Computed values

crystal, space group, method, remark, total magnetic moment per atom [μB per atom]
U4Os7Si6, I4/mmm, r²SCAN, the magnetic order is undecided, 0.47
FeIn4, Im-3m, r²SCAN, -, 0.42